Sn(100) [I4_1/amd]/Cs2PtC2(10-10) [P-3m1] by r²SCAN+rVV10 with HSE06 band edges (remark: this method failed a lab check: a barrier's change between two metals on one substrate) → n-type barrier height 1.47 eV, p-type barrier height 0.04 eV
Ti2Ir5Ge [Pbam] by DFT (r2SCAN) → interband contribution to ε2 at 0.5 eV 26, interband contribution to ε2 at 0.75 eV 30, interband contribution to ε2 at 1 eV 27, interband contribution to ε2 at 1.25 eV 24, interband contribution to ε2 at 1.5 eV 30, interband contribution to ε2 at 2 eV 34
hexagonal Ta2Mn3Au [P6_3/mmc] by MACE-MPA-0 (machine-learned potential) → ΔHf -0.05 eV per atom
SrSb2O6(11-20) [P-31m]/ZnSiO3(100) [C2/c] stack by r²SCAN+rVV10 → work of separation per unit area 1.27 J m⁻², minimum atom–atom distance between film and substrate 1.90 Å, interfacial dipole 0.497 eV
orthorhombic Sc2S2Te [Immm], under biaxial strain of +4.5% in the (100) plane by DFT (r2SCAN) → lowest q = 0 optical phonon frequency ν_opt (minus sign if imaginary) 55.32 cm^-1, mean clamped-ion dielectric constant 8.439, long-wavelength refractive index n∞ averaged over polarisation directions 2.905
MgRh4 [I4/m] by DFT (r2SCAN) → elastic modulus c11 312 GPa, elastic modulus c12 142 GPa, elastic modulus c13 155 GPa, elastic modulus c33 303 GPa, elastic modulus c44 137 GPa, elastic modulus c66 126 GPa
monoclinic CuAu6Ga2 [C2/m] by DFT (r2SCAN) → unscreened free-carrier plasma energy ħω_p 7.24 eV, smallest principal Drude plasma energy ħω_p 6.96 eV, negative of the ratio of the real to the imaginary part of the permittivity at 633 nm 1.3, absorptance averaged over the solar spectrum in the opaque limit 22 %, daylight transmission at 10 nm thickness 31 %, hyperbolic spectral bandwidth Δ(ħω) 0.00 eV
monoclinic Nb2WTe6 [C2/m] by MACE-MPA-0 (machine-learned potential) (remark: doubtful: it includes the strain energy of another functional's geometry) → ΔHf -0.34 eV per atom
ThSiTe [I4/mmm] by r²SCAN+rVV10 → modulus of rigidity (G) 47.8 GPa, E 120 GPa, Poisson's coefficient ν 0.25, theoretical density 8.08 g/cm^3, hydrostatic bulk modulus 80.5 GPa, elastic anisotropy index Aᵁ 0.68 [expt.: ThSiTe (tetragonal): density 8.07 g/cm³ (powder, calculated from X-ray cell)]
hexagonal TmIr3B2 [P6/mmm] by DFT (r2SCAN) → interband contribution to ε2 at 3 eV 18, interband contribution to ε2 at 5 eV 9.4
spinel ZnTi2O4, under biaxial strain of +2% in the (111) plane by PBEsol+DMFT → largest screened d-shell local moment in the paramagnetic phase 0.504 μ_B, maximum instantaneous local moment of a d shell 1.369 μ_B, quasiparticle mass enhancement factor m*/mb 1.827
tetragonal Ba3Y2O6 [I4/mmm], Y_{Ba}, Wyckoff site 2a, (x, y, z) = (0, 0, 0), atomic chemical potentials minimizing the defect formation energy by r²SCAN with HSE06 band edges (remark: further charges may be stable) → energy of formation for net charge +1 with the electron chemical potential at the VBM -2.99 eV
cubic W3Ni2N [P4_132] by DFT (r2SCAN) → tungsten electric field gradient (Vzz) 22.4 ×10²¹ V/m², asymmetry parameter of the electric field gradient at W 0.63, nickel electric field gradient (Vzz) 0.08 ×10²¹ V/m², asymmetry parameter of the electric field gradient at Ni 0.00, magnitude of the Ni quadrupole coupling constant 0.313 MHz, maximum nickel nuclear quadrupole resonance (NQR) frequency 0.157 MHz
cubic ZnIr2Te4 [Fd-3m], temp. 300 K by r²SCAN+rVV10 → median mean free path of heat carriers 190 nm, median phonon group velocity (heat-carrying modes) 2.0 km s⁻¹, median τ of heat-carrying phonons 83 ps
monoclinic Rb3PmSb2Te6 [C2/m] by r²SCAN+rVV10 (remark: 4f levels left out) → energy above hull (E_hull) 5 meV per atom, theoretical density 5.21 g/cm^3
Y3O3S [R-3] by HSE06+SOC → intrinsic a-axis conductivity per unit relaxation time (σa/τ) at T = 900 K 0.0039 ×10¹⁸ per Ω m s, ratio of c-axis electrical conductivity to relaxation time at 900 K without doping 0.0018 ×10¹⁸ per Ω m s